Calculated properties

Formula; Symmetry; Functional; Mean linear thermal expansion at 300 K by r2SCAN [10⁻⁶/K]; Mean linear thermal expansion from 300 to 1000 K by r2SCAN [10⁻⁶/K]; Mean Grüneisen parameter at 300 K by r2SCAN; Thermal pressure coefficient at 300 K by r2SCAN [MPa/K]
Ba2DyO6Re; Fm-3m; r2SCAN, quasi-harmonic to first order; 8.4; 9.5; 1.60; 3.85
N5Na3Si3; P-1; r2SCAN, quasi-harmonic to first order; 7.1; 8.9; 1.01; 2.33